DFT results

Sr<sub>3</sub>CaU<sub>2</sub>N<sub>6</sub> (#12)
functional: r2SCAN meta-GGA
effective hole mass parallel to b: 29 m_0